DFT results

Q: What does G0W0@r2SCAN give for I6 Nb1 O4 Pr3 [P6₃/m] (remark: 4f levels left out)?
A: The calculated QP gap at the G0W0 level is 2.90 eV.